First-principles data

MnP4 (Cc); r²SCAN; energy difference ΔE (non-polar reference minus polar structure): 66.5 meV atom⁻¹
AcAlO3(110) slab (Pm-3m); r2SCAN+rVV10; surface energy σ: 1.95 J/m^2
LaAg4In2 (I4/mmm); vdW-DF2; calculated E_g: 0.00 eV
InGaSeTe (P63mc); r2SCAN+rVV10 (remark: doubtful); average electron effective mass: 0.12 m₀
Sr2Zr3O8 (C2/m); r²SCAN; mean atoms-in-molecules (AIM) basin volume for Sr: 18.2 Å^3; mean atoms-in-molecules (AIM) basin volume for Zr: 10.3 Å^3; mean atoms-in-molecules (AIM) basin volume for O: 16.6 Å^3
ZrSiAs (Pnma); r²SCAN; Bader partial charge averaged over Zr sites: 1.60 e; Bader partial charge averaged over Si sites: -0.45 e; Bader partial charge averaged over As sites: -1.15 e
alpha-SnS (Pnma), -1.5% axial strain in the [010] direction; HSE (remark: without LO-TO splitting); highest-frequency Γ mode without LO–TO splitting: 299 cm⁻¹
CaTi4O8 (P-1); r2SCAN+U and HSE06; electronic contribution to the dielectric constant: 4.10; ionic dielectric constant ε_ion: 19.6; index of refraction: 2.03; birefringence δ: 0.588; normal-incidence reflectance below the band gap: 0.115; optical polarizability: 21.0 Å³ per formula unit
FrSr(BH4)3 (P21212); r²SCAN; energy above the convex hull: 0.0 meV atom⁻¹; mass density: 2.96 g/cm³; formation energy E_f calculated with spin–orbit coupling (SOC): -0.453 eV per atom
FrW2O6 (I41/amd); HSE; highest W on-site moment magnitude within atom-centered spheres: 0.23 μ_B
La5AuIn2 (Pbam); r²SCAN; ρλ along the worst axis: 38.3 ×10⁻¹⁶ Ω m²
HfZrO4 (Pc), vacancy on the O sublattice adjacent to a substitutional Sr impurity at the Hf site, ordered alloy structure; r²SCAN; E_bind (> 0 is attractive) for Sr_Hf[-2] + V_O[+2] ⇌ (Sr_Hf–V_O)[0]: 1.81 eV; E_bind (> 0 is attractive) for Sr_Hf[-2] + V_O[+1] ⇌ (Sr_Hf–V_O)[-1]: 1.34 eV; E_bind (> 0 is attractive) for Sr_Hf[-2] + V_O[0] ⇌ (Sr_Hf–V_O)[-2]: 0.41 eV; E_bind (> 0 is attractive) for Sr_Hf[-2] + V_O[-2] ⇌ (Sr_Hf–V_O)[-4]: 0.05 eV
Ba2GaBiP (P21/m); r2SCAN+rVV10; ρλ along the worst axis: 365 ×10⁻¹⁶ Ω m²
YAlGe2 (I4/mmm); r²SCAN; zz component of the Y electric-field-gradient tensor in its principal axis system: 1.59 ×10²¹ V/m²; η_Q(Y): 0.00; zz component of the Al electric-field-gradient tensor in its principal axis system: -0.30 ×10²¹ V/m²; η_Q(Al): 0.00; abs(C_Q) for Al: 1.05 MHz; highest NQR transition frequency for Al: 0.316 MHz
Ni2Cu (Immm); r2SCAN-L; N(E) within ~0.2 eV of E_F: 1.365 states/eV per atom; mean Fermi speed: 2.255 10⁵ m/s; spin polarization near E_F: -73.63 %; maximum local spin moment: 0.524 μ_B
Cs3Na2AgF9 (P-3m1); HSE; highest Ag on-site moment magnitude within atom-centered spheres: 0.38 μ_B; highest F on-site moment magnitude within atom-centered spheres: 0.24 μ_B
ZrSnS2 (R-3m); r²SCAN; Bader partial charge averaged over Zr sites: 2.01 e; Bader partial charge averaged over Sn sites: 0.40 e; Bader partial charge averaged over S sites: -1.20 e
CaInBi2 (P4/mmm); r2SCAN+rVV10; Bi 6p-band center vs. E_F (occupied states): -2.72 eV
C14H14IN3O2 (P-1); r2SCAN+rVV10; density-of-states mass of conduction electrons: 3.6 m₀; N_C (300 K): 1.7e+20 cm^-3; energy separation between the two lowest conduction bands: 0.16 eV; effective mass of holes: 32 m₀; density of states effective mass of holes: 12 m₀; valence band effective density of states N_v at 300 K: 1e+21 cm^-3
Al2ZrO5 (Cmcm); r²SCAN; volume per atom: 11.1 Å³/atom
WRuNi2(100) slab (I-4m2), 7.4 Å thick layer; r2SCAN+rVV10; surface energy σ: 3.47 J/m^2
Y5As4P (I4/m); r²SCAN; volume-specific absorption cross-section σ_abs/V of a small sphere in H₂O (400–700 nm): 12 μm²/μm³; volume-specific absorption cross-section σ_abs/V of a small sphere in H₂O (700–1350 nm): 3.8 μm²/μm³
Ca2OS (R-3m); HSEsol; average electron effective mass: 0.45 m₀
YMgAu2Al2 (P-3m1); r²SCAN; λ_dip (reflectance): 550 nm; minimum reflectance of the dip: 40 %